{"compound": "rhombohedral YOF", "space_group": "R-3m", "system": "Mn diffusing interstitially, q=+2, unpaired electrons: 5", "method": "r2SCAN", "remark": "In r2SCAN the search met a form with two or more host atoms on other elements' sites, 2.6 eV under the path's top", "migration barrier (within the (0 0 1) plane) [eV]": 3.10, "upper bound on the migration barrier (in all three dimensions) [eV]": 3.28}
{"compound": "Cr2NaOF5(100) surface", "space_group": "Pmc21", "method": "r²SCAN+U", "surface ionization energy [eV]": 7.86}
{"compound": "double perovskite InKCs2F6", "method": "r2SCAN", "nearest neighbours (In–F) [Å]": 2.08, "nearest neighbours (K–F) [Å]": 2.55, "nearest neighbours (Cs–F) [Å]": 3.28}
{"compound": "P63/mmc Os(0001) on F-43m VFeSb(110)", "method": "r²SCAN+rVV10", "remark": "this method failed a lab check: work of separation", "work of separation [J/m²]": 4.57}
{"compound": "Ba2Pd6ZnIn", "space_group": "R-3", "method": "r2SCAN", "elastic constant (C15) [GPa]": 3.5}
{"compound": "IrErGe2(103) surface", "space_group": "Immm", "system": "outermost layer ErGe2, subsurface 2 Ge", "method": "r2SCAN", "outer atoms move out from slab middle (Er) [Å]": -0.20, "outer atoms move out from slab middle (Ge) [Å]": -0.03}
{"compound": "AgPdSc", "space_group": "Cmcm", "method": "r2SCAN", "field gradient Vzz (Sc) [×10²¹ V/m²]": -0.61, "field gradient's asymmetry (Sc)": 0.18, "quadrupole coupling size (Sc) [MHz]": 3.24, "highest NQR line (Sc) [MHz]": 0.693, "field gradient Vzz (Pd) [×10²¹ V/m²]": 4.27, "field gradient's asymmetry (Pd)": 0.14}
{"compound": "ordered MgS0.25Se0.25Te0.5", "space_group": "R3m", "method": "r2SCAN", "formation energy [eV/atom]": -1.26}
{"compound": "In (101)/B-type pentoxide-structured Ta2O5 (100) stack", "method": "r²SCAN+rVV10 with HSE06 band edges", "electron barrier [eV]": 0.402}
{"compound": "InRh2Zn", "space_group": "Fm-3m", "method": "r2SCAN", "lowest optical phonon at the zone centre (negative if imaginary) [cm⁻¹]": 171.6}
{"compound": "CaBe2P2", "space_group": "P-3m1", "method": "r2SCAN", "energy above hull [meV/atom]": 0.0, "cohesive energy [eV/atom]": 4.15, "density [g/cm³]": 2.49}
{"compound": "Ge5H10N2Te2", "space_group": "C2/c", "system": "at a pressure of 6 GPa", "method": "r²SCAN+rVV10", "volume [Å³/atom]": 12.5}
{"compound": "CdK2Rb2Sb2", "space_group": "R-3m", "method": "r²SCAN+rVV10", "mean Bader charge (Rb) [e]": 0.73, "mean Bader charge (K) [e]": 0.76, "mean Bader charge (Cd) [e]": -0.19, "mean Bader charge (Sb) [e]": -1.40}
{"compound": "NaLuPo2", "space_group": "R-3m", "system": "+2.4% uniaxial strain along [11-20]", "method": "optB88-vdW", "calculated smallest direct gap [eV]": 1.341}
{"compound": "Fr2SeBr6", "space_group": "Fm-3m", "method": "r²SCAN+rVV10 shifted to the HSE06 gap", "onset of direct absorption at 10 per μm [eV]": 2.88, "direct absorption at 589 nm [per μm]": 0.00, "efficiency of an ideal solar cell 0.5 μm thick by direct absorption [%]": 6.1}
{"compound": "ReAg3Cl2F6", "space_group": "C2/m", "method": "HSE06", "calculated least direct gap [eV]": 1.48}